BaCa2Ag2 (P21/m) by r²SCAN => ε′(633 nm) -8.2, ε2 at 633 nm 8.2
NaSr₂Fe₂N₃ (C2/c, No. 15), [100] axis strained uniaxially by -3% by PET-OMat-S (machine-learned potential) => average volume per atom 16.1 A^3/atom
Ba₆HfO₈ (Fm3̄m, No. 225), at p = 2 GPa by r²SCAN (remark: without LO-TO splitting) => highest-frequency Γ mode without LO–TO splitting 563 cm⁻¹
amorphous Ge₀.₃₇Sb₀.₃₃Se₀.₃ by r2SCAN+rVV10 (remark: a learned potential made the glass) => material density 5.308 g/cc, E-modulus 33.154 GPa, mean coordination number (MCN) 3.177, bond length averaged over all bonds 2.612 Å, energy of formation 0.000 eV/atom
Rb₂AgZnF₆ (I4/mmm, No. 139) by r²SCAN => electron DOS effective mass 5.6 mₑ, Nc at room temperature 3.3e+20 cm^-3, splitting between the lowest CB and the next like-spin CB 4.39 eV, effective mass (holes) 1.6 mₑ, hole density-of-states effective mass 2.2 mₑ, NV (300 K) 8.1e+19 cm^-3
CdMgAsO₄F (C2/c, No. 15) by r2SCAN+D3(BJ)-ATM (remark: doubtful: it includes the strain energy of another functional's geometry) => ΔHf -2.15 eV/atom
In2(SO4)3·5H2O (P-1) by r2SCAN+rVV10 => bulk elastic modulus 33 GPa
W0.949Te0.051S2 (R3m), random alloy by r2SCAN+rVV10 (remark: The semilocal gap was 0.05 eV narrower at other k-points than at the end members' valleys, so the gap is too wide by about that) => average volume per atom 18.4 A^3/atom
C₇H₄N₄S (P2₁/c, No. 14) by r2SCAN+rVV10 => mean C Bader volume 10.4 Å3, mean H Bader volume 5.1 Å3, mean N Bader volume 15.3 Å3, mean S Bader volume 23.6 Å3
strontium zinc oxide (Pnma, No. 62), calculated at 600 K by r²SCAN => lattice thermal conductivity 2.7 W/mK, lattice thermal conductivity κ_pure of isotopically pure material 2.7 W/mK, phonon thermal conductivity for a grain size of 100 nm 2.3 W/mK, lattice thermal diffusivity αL 0.93 mm²/s, CV/V 2.88 MJ/(m³ K), heat-capacity-weighted anharmonic phonon linewidth as a percentage of frequency 6.3
(332)-oriented Hf₄NiGa surface (P4/mcc, No. 124) by r²SCAN => surface energy 2.03 J/m^2
La₂RhZn (P2₁/m, No. 11) by r²SCAN => single-crystal elastic constant C44 10.8 GPa, single-crystal elastic constant C55 15.8 GPa, single-crystal elastic constant C66 15.4 GPa, single-crystal elastic constant C15 -3.4 GPa, single-crystal elastic constant C25 -1.4 GPa, single-crystal elastic constant C35 -2.3 GPa
Fe₃Co₂Pt₃Ni₄ (Pm, No. 6), neutral V_Ni center (next to 2 Co, 4 Fe and 6 Ni), 24 atoms/cell by GGA-PBEsol => N(E) within ~0.4 eV of EF 0.896 states/eV per atom, spin polarization near EF -44.51 %, net spin magnetization integrated over the cell 30.32 Bohr magnetons, maximum local spin moment 2.994 Bohr magnetons
Sn₂PSe (R3̄m, No. 166) by r²SCAN => mean Sn Bader volume 21.5 Å3, mean P Bader volume 24.6 Å3, mean Se Bader volume 28.3 Å3
FrSc(SeO₄)₂ (P3̄, No. 147), Zn_Sc center by r2SCAN with HSE06 band edges (remark: further charges may be stable) => unpaired-electron count n_unp at a net charge of 0 1, unpaired-electron count n_unp at a net charge of -1 0.00
(GdₓY₁₋ₓ)₂Ti₂O₇ (x = 0.25) (Fd3̄m, No. 227), random alloy by r²SCAN => average volume per atom 11.8 A^3/atom
Rb₃LaSm₂Te₆ (C2/m, No. 12) by r2SCAN+rVV10 => distance between the nearest samarium and tellurium atoms 3.16 Å, distance between the nearest lanthanum and tellurium atoms 3.23 Å, distance between the nearest rubidium and tellurium atoms 3.59 Å
ordered Mg₁.₅Zn₀.₅GaPN₄ (P1, No. 1) by GGA-PBEsol => vL (polycrystal) 8.190 km s⁻¹, transverse elastic wave velocity in the polycrystal 4.529 km s⁻¹, Debye temperature ΘD from the average sound velocity 677.7 K
Ba₂Sr₆Ca (C2/m, No. 12) by r²SCAN => cohesive energy (E_coh) 1.86 eV/atom, D_calc 2.75 g/cc
AcRuOsSi₂ (I4̄m2, No. 119) by r²SCAN => absorptive part of the interband relative permittivity at 3 eV 10, absorptive part of the interband relative permittivity at 5 eV 11
sodium orthotantalate (I4̄2m, No. 121) by MACE-MPA-0 (machine-learned potential) => stiffness matrix element C44 24.85 GPa, ν (Hill average) 0.328, vL (polycrystal) 4.082 km s⁻¹, transverse elastic wave velocity in the polycrystal 2.064 km s⁻¹, Debye temperature ΘD from the average sound velocity 270.0 K
KLaTiO4 (P4/nmm), at 300 K by r²SCAN => phonon frequency below which 50% of the heat is carried for a grain size of 100 nm 109 cm⁻¹, phonon frequency below which 90% of the heat is carried for a grain size of 100 nm 394 cm⁻¹
TiW₇ (Im3̄m, No. 229), neutral V_W center, W-rich growth conditions, 8c site at fractional coordinates (0.25, 0.25, 0.25) by r²SCAN => unrelaxed defect formation energy 4.12 eV, change in total magnetic moment 0.0 Bohr magnetons
InGeS₃ (P3̄1m, No. 162), V_In center by r2SCAN+rVV10 with HSE06 band edges (remark: further charges may be stable) => E(0/2-) - E_VBM 0.96 eV, E_CBM - E(0/2-) 0.95 eV, E(2-/3-) - E_VBM 1.49 eV, E_CBM - E(2-/3-) 0.42 eV
C₉H₇ClN₂O₂ (P1̄, No. 2) by r2SCAN+rVV10 => mean atoms-in-molecules (AIM) charge on C 0.12 e, mean atoms-in-molecules (AIM) charge on O -0.54 e, mean atoms-in-molecules (AIM) charge on N -0.50 e, mean atoms-in-molecules (AIM) charge on Cl -0.25 e
Sr₄Al₆O₁₂S (I4̄3m, No. 217), Ge_Al center, 1 of 12 replaced by r²SCAN => lattice parameter a 9.296 Å, average distance from the dopant site to its 4 nearest neighbors 1.771 Å, lattice volume change on a per-atom basis 0.719 %
VPd₉Cu₂ (P4/mmm, No. 123) by r²SCAN => average volume per atom 14.3 A^3/atom
Ba₃Ga₂HfO₈ (P3̄m1, No. 164), electrons by HSE06+SOC => Seebeck coefficient α for a doping density of 1e+18/cm³ at 600 K -469 μV K⁻¹, Seebeck coefficient α for a doping density of 1e+19/cm³ at 600 K -275 μV K⁻¹, Seebeck coefficient α for a doping density of 1e+20/cm³ at 600 K -108 μV K⁻¹
VMo₅Cr₄ (P4/mmm, No. 123) by r²SCAN => worst-axis resistivity scaling figure of merit ρ0 × λ 11.8 ×10⁻¹⁶ Ω m², spin polarization P of the electric current -31 %
Cd₄SnO₅ (I4, No. 79) by GGA-PBEsol => average volume per atom 13.5 A^3/atom
Ba₃MgSn₂O₉ (P3̄m1, No. 164) by r²SCAN => O 2p electron count per atom (filled states) 5.2, barycentre of the filled part of the O 2p band referenced to the Fermi energy -1.64 eV
NaBaMoF₆ (P312, No. 149) by HSE => calculated direct band gap 4.43 eV